Computed values

1. Li2TaNbO6 (R3): DFT-PBE unit cell volume (hexagonal axes, 30 atoms) 327.1 Å³, volume per atom 10.90 Å³
2. Nb2Pd (P4/nmm): rev-vdW-DF2 unit cell volume 102.7 Å³, number of formula units Z 2, volume per atom 17.12 Å³
3. Cs2TlPO4 (Imm2): r2SCAN+D3(BJ)-ATM unit cell volume (Z = 2) 337.3 Å³, volume per atom 21.08 Å³
4. NiSe6Br2 (P-1): rVV10 unit cell volume 239.0 Å³, number of formula units Z 1, volume per atom 26.56 Å³
5. B2 MgAg: PET-MAD-S 1.6 (machine-learned potential) unit cell volume 35.94 Å³, number of formula units Z 1, volume per atom 17.97 Å³
6. TaNiAl2 (I4/mmm): EAM (force field) (remark: doubtful: it relaxed to a cell whose proportions differ from the given one's by over 8%) unit cell volume (Z = 2) 127.7 Å³
7. B2 IrAl (Pm-3m): DFT-PBE unit cell volume (Z = 1) 27.40 Å³
8. Ru3Si2 (P-6m2): DFT (r2SCAN) unit cell volume 73.08 Å³, number of formula units Z 1